Compound; Space group; Functional; Plasma frequency of the Drude term [eV]
BaIn2Al2; I4/mmm; r²SCAN, from the optical spectrum; 4.07
La2Te; I4/mmm; r²SCAN+rVV10, from the optical spectrum; 3.52
Cr5Se6S2; P-3m1; r²SCAN, from the optical spectrum; 1.62